DFT (r2SCAN) run on FeNiSb6 (space group C2/m) finished: M_tot per f.u. = 0.00 Bohr magnetons
DFT (r2SCAN) run on La4O5 (space group R-3m) finished: total magnetic moment = 0.1 μB/formula unit
r²SCAN+U run on BaBi4Cu3O12 (space group Im-3) finished: net moment = 0.00 μB/formula unit
r²SCAN+U run on RbNa2Fe3(P2O7)2Cl (space group C2/c) finished: net moment per formula unit = 0.00 μB
r²SCAN+U run on Ni3O4 (space group Cmmm) finished: magnetic moment = 0.00 μB/formula unit
DFT (r2SCAN) run on YZr2Ti2 (space group P4/mbm) finished: total spin moment per formula unit = 0.00 μB
DFT (r2SCAN) run on Li3In3Ga2Nb4O8 (space group P3) finished: total magnetic moment = 0.00 μB per formula unit
r²SCAN+rVV10 run on AgNb2Te4 (space group Pm) finished: M_tot per f.u. = 0.00 Bohr magnetons
DFT (r2SCAN) run on Fe3Co2Ni (space group P4/mmm) finished: total magnetic moment = 13.38 μB per formula unit
r²SCANh run on NaNbMoO6 (space group P2_1) finished: total magnetic moment = 0.00 μB/formula unit
DFT (PBE) run on ScTi3S6 (space group P1) finished: total magnetic moment = 0.00 μB/formula unit
hybrid DFT (HSE06) run on Sm3Cu3Sb4 (space group I-43d) (remark: 4f moments left out) finished: total spin moment = 0.00 μB/formula unit